DFT results

Q: What does r2SCAN give for YAu<sub>2</sub>Zn<sub>2</sub>Ga<sub>2</sub> (R-3m)?
A: The mean Bader atomic volume of yttrium is 16.2 Å3, the mean Bader atomic volume of gold is 23.9 Å3, the mean Bader atomic volume of zinc is 14.0 Å3 and the mean Bader atomic volume of gallium is 17.7 Å3.